Calculated properties

| Compound | Space group | Method | Remark | Result |
|---|---|---|---|---|
| Y₂CoNi₂ | Immm, no. 71 | r2SCAN meta-GGA | - | unit-cell volume 178.1 Å³; number of formula units Z 2 |
| Fe₅Al₆ | I4/mmm, no. 139 | BEEF-vdW | - | unit-cell volume 271.3 Å³; number of formula units Z 2 |
| Ga3Sb2As | I-4m2 | DFT (PBEsol) | - | unit-cell volume (12 atoms) 319.0 Å³ |
| CrGeON | P4/mmm | r2SCAN meta-GGA | - | unit-cell volume 42.68 Å³; number of atoms in the cell 4 |
| Ca2Ta8O11 | I4/mmm | r2SCAN meta-GGA | - | unit-cell volume (42 atoms) 541.8 Å³ |
| Sr₂HfRuO₆ | P4/mmm, no. 123 | DFT (PBEsol) | not the ground state | unit-cell volume 128.7 Å³; number of formula units Z 1; volume per atom 12.87 Å³ |
| Al3Rh2 | P-3m1 | optB88-vdW | - | unit-cell volume 77.68 Å³; number of atoms in the cell 5 |
| Li₂Cr₂SnO₆ | Cmce, no. 64 | r2SCAN+U | - | unit-cell volume (44 atoms) 473.0 Å³ |
| rock-salt TiN | - | DFT (PBEsol) | - | unit-cell volume (8 atoms) 74.30 Å³ |
| WCuAl | P3112 | r2SCAN+SOC | - | unit-cell volume 127.9 Å³; number of atoms in the cell 9; volume per atom 14.21 Å³ |
| BeCd₃Hg₃S₇ | R3m, no. 160 | DFT-LDA | - | unit-cell volume (hexagonal axes) 962.5 Å³; number of formula units Z 3; volume per atom 22.92 Å³ |
| Ba₂Pd₆Sb | C2/m, no. 12 | r2SCAN meta-GGA | - | unit-cell volume 384.7 Å³; number of formula units Z 2 |
| FeSb₃ | Im3̄, no. 204 | DFT (PBEsol) | - | unit-cell volume (Z = 8) 740.0 Å³ |
| Dy₃Ni₇B₂ | P6₃/mmc, no. 194 | r2SCAN meta-GGA | - | unit-cell volume 310.8 Å³; number of atoms in the cell 24 |
| Li₂La₂Co₁₅ | R3̄m, no. 166 | r2SCAN meta-GGA | - | unit-cell volume (hexagonal axes, 57 atoms) 764.9 Å³ |
| (NSF₃)₁₅(NTeF₃) | Cm, no. 8 | HSE06+D3 | - | unit-cell volume (160 atoms) 2542 Å³ |
| Mn₂PCl | P4mm, no. 99 | rev-vdW-DF2 | - | unit-cell volume (Z = 1) 76.55 Å³ |
| Nb4CrFeB4 | P4/m | OFR2 | - | unit-cell volume (Z = 1) 112.6 Å³; volume per atom 11.26 Å³ |
| CoFe | Pm3̄m, no. 221 | DFT (PBEsol) | - | unit-cell volume 21.89 Å³; number of formula units Z 1 |
| Ti₃Mo₃Al₂C₄ | P3m1, no. 156 | r2SCAN meta-GGA | - | unit-cell volume 148.8 Å³; number of formula units Z 1 |
| MoSn₂S₄Se₂ | C2/m, no. 12 | rev-vdW-DF2 | - | unit-cell volume 403.3 Å³; number of atoms in the cell 18 |
| CdAlAsSe | R3m | PET-OMat-S (machine-learned potential) | - | unit-cell volume (hexagonal axes) 314.9 Å³; number of formula units Z 3; volume per atom 26.24 Å³ |
| TiO₂ | P4₂/nmc, no. 137 | PET-MAD-S 1.6+D3(BJ) (machine-learned potential) | - | unit-cell volume (6 atoms) 58.58 Å³ |
| AlAsSe | P2₁/m, no. 11 | r2SCAN+D3(BJ) | - | unit-cell volume (Z = 2) 158.3 Å³ |